First-principles data

Nb<sub>4</sub>AsP<sub>3</sub> (C2, #5) by PET-MAD-S 1.6 (machine-learned potential) -> conventional cell volume 262.1 Å³, number of formula units Z 2
Li2CdI4 (I-42m) by r2SCAN+rVV10 -> conventional cell volume 500.1 Å³, number of atoms in the cell 14, volume per atom 35.72 Å³
MgCo6Si6 (P6/mmm) by DFT (r2SCAN) -> conventional cell volume (13 atoms) 150.9 Å³
TiAlAs<sub>2</sub> (P6<sub>3</sub>/mmc, #194) by r2SCAN+rVV10 -> conventional cell volume (Z = 2) 143.2 Å³
LiBaCeO3 (Cmcm) by r2SCAN+U -> conventional cell volume (Z = 4) 385.2 Å³
Rb<sub>2</sub>CdBr<sub>4</sub> (I4/mmm, #139) by hybrid DFT (HSE06) -> conventional cell volume 527.8 Å³, number of atoms in the cell 14
Ba<sub>2</sub>TiTaO<sub>6</sub> (P4/mmm, #123) by DFT-PBEsol -> conventional cell volume 130.9 Å³, number of atoms in the cell 10, volume per atom 13.09 Å³
Cs<sub>2</sub>VBr<sub>4</sub> (Imma, #74) by r2SCAN+U -> conventional cell volume 1058 Å³, number of atoms in the cell 28
TaCoSi (Pnma, #62) by mBEEF -> conventional cell volume (Z = 4) 152.9 Å³
BiAsSe<sub>2</sub>Te (R-3m, #166) by HSE06+D3 -> conventional cell volume (hexagonal axes, 30 atoms) 820.6 Å³
Sc<sub>2</sub>InF<sub>7</sub> (Cmmm, #65) by r2SCAN+SOC -> conventional cell volume (Z = 2) 285.9 Å³
Y<sub>4</sub>InSnN (Cmcm, #63) by DFT (r2SCAN) -> conventional cell volume 708.4 Å³, number of atoms in the cell 28